| crystal | symmetry | theory | remark | result |
|---|---|---|---|---|
| monoclinic barium manganese oxide (BaMn2O4) | P2_1/c | r2SCAN+U+rVV10 | - | conventional cell volume 196.7 Å³; number of formula units Z 2 |
| KCuZrSe3 | Cmcm | HSE06 hybrid DFT | - | volume of the unit cell 590.6 Å³; number of formula units Z 4; volume per atom 24.61 Å³ |
| monoclinic Bi2Ge2Se7 | C2/m | r2SCAN meta-GGA | - | volume of the conventional unit cell (Z = 2) 671.2 Å³; volume per atom 30.51 Å³ |
| orthorhombic Mn-Cu-Au compound MnCu14Au | Amm2 | r2SCAN meta-GGA | - | volume of the conventional unit cell 387.8 Å³; number of atoms in the cell 32 |
| trigonal AlSiTe3 | P-31m | r2SCAN+rVV10+SOC | - | unit cell volume (Z = 2) 291.9 Å³; volume per atom 29.19 Å³ |
| rock-salt RbCl | Fm-3m | r2SCAN meta-GGA | - | unit cell volume 289.4 Å³; number of atoms in the cell 8 |
| hexagonal MoSSe | P-6m2 | r2SCAN+D3(BJ) | - | unit cell volume 114.8 Å³; number of atoms in the cell 6 |
| rhombohedral lanthanum zirconium nitride (LaZrN2) | R-3m | optB86b-vdW | - | unit-cell volume (hexagonal axes) 173.8 Å³; number of formula units Z 3 |
| cubic AlN | F-43m | DFT (PBE) | - | unit cell volume (8 atoms) 85.05 Å³ |
| rhombohedral LiAg2MoO3F3 | R3 | r2SCAN meta-GGA | - | unit cell volume (hexagonal axes) 392.9 Å³; number of atoms in the cell 30 |
| monoclinic Rb2HOBr | P2_1/m | DFT (PBEsol) | - | volume of the conventional unit cell 255.6 Å³; number of atoms in the cell 10 |
| tetragonal Ru-Rh compound RuRh2 | I4/mmm | r2SCAN meta-GGA | - | unit cell volume (6 atoms) 81.90 Å³ |
| orthorhombic ScTi2Nb3Mo3Ga3 | Cmm2 | HSE06 hybrid DFT | - | volume of the conventional unit cell 395.3 Å³; number of formula units Z 2; volume per atom 16.47 Å³ |
| HfMo2Si2 | I4/mmm | DFT (PBE) | - | cell volume V 164.3 Å³; number of formula units Z 2; volume per atom 16.43 Å³ |
| La2Ni2Sn | P4/mbm | DFT (PBEsol) | - | cell volume (10 atoms) 215.0 Å³ |
| rhombohedral ScRh(BO3)2 | R-3 | r2SCAN meta-GGA | - | cell volume (hexagonal axes, 30 atoms) 286.2 Å³; volume per atom 9.540 Å³ |
| orthorhombic Hf-Cr-Pt compound HfCrPt4 | Pmmm | HSE06 hybrid DFT | not the ground state; doubtful | unit cell volume (6 atoms) 95.74 Å³ |
| cubic Y-Mg-Cu compound YMgCu4 | F-43m | MS2 | - | unit cell volume (24 atoms) 364.6 Å³; volume per atom 15.19 Å³ |
| rhombohedral sodium strontium manganese nitride (Na3SrMnN3) | R-3 | r2SCAN meta-GGA | - | cell volume (hexagonal axes, 48 atoms) 712.8 Å³; volume per atom 14.85 Å³ |
| orthorhombic Li7N2Br | Amm2 | r2SCAN+rVV10 | - | volume of the unit cell (Z = 2) 254.0 Å³ |
| orthorhombic Ga3PAs2 | Imm2 | PET-MAD-S 1.6 (machine-learned potential) | - | volume of the conventional unit cell (Z = 2) 263.1 Å³ |
| Zn2SnS4 | I-4 | r2SCAN meta-GGA | - | conventional cell volume (Z = 2) 313.5 Å³; volume per atom 22.39 Å³ |
| orthorhombic W-Al compound WAl | Cmcm | DFT (PBEsol) | - | conventional cell volume (Z = 4) 120.4 Å³ |
| Fe2Ga2S5 | P-3m1 | rVV10 | not the ground state | conventional cell volume (Z = 1) 173.6 Å³ |
| trigonal CSi2 | P3m1 | r2SCAN meta-GGA | - | unit cell volume (Z = 4) 152.8 Å³ |
| Ca4RhAg3 | R-3m | vdW-DF-C09 | - | unit cell volume (hexagonal axes, Z = 3) 542.6 Å³ |
| D019 Ti3In | - | r2SCAN meta-GGA | - | conventional cell volume (8 atoms) 143.8 Å³ |
| orthorhombic barium platinum oxide (BaPtO3) | Cmcm | GAM | - | volume of the unit cell (Z = 4) 289.3 Å³ |
| tetragonal zirconium titanium aluminum boride (ZrTi2AlB) | P4/mmm | MS-B86bl | - | volume of the conventional unit cell (Z = 1) 85.17 Å³ |
| Sb3AsP12 | R3m | rev-vdW-DF2 | - | volume of the unit cell (hexagonal axes, 48 atoms) 1035 Å³ |
| tetragonal Co-Ir-Zn compound Co2IrZn | P4/mmm | SevenNet-0 (machine-learned potential) | - | unit cell volume 49.59 Å³; number of formula units Z 1 |
| cubic sodium osmium fluoride (Na2OsF7) | Fd-3m | r2SCAN meta-GGA | - | unit cell volume 1049 Å³; number of formula units Z 8 |